Simulation summary

Compound & Space group & Method & Result \\
\hline
Cu2ZnSnSeSTe2 & Cm & HSE06 & unit cell volume (Z = 2) 403.8 Å³ \\
LaFeCoSi2 & I-4m2 & r²SCAN & unit cell volume 164.0 Å³; number of formula units Z 2 \\
GeS & R3m, #160 & optB88-vdW & unit cell volume (hexagonal axes) 130.7 Å³; number of atoms in the cell 6; volume per atom 21.78 Å³ \\
K₃Sb₂ & C2/m, #12 & r2SCAN+rVV10 & unit cell volume (20 atoms) 832.8 Å³; volume per atom 41.64 Å³ \\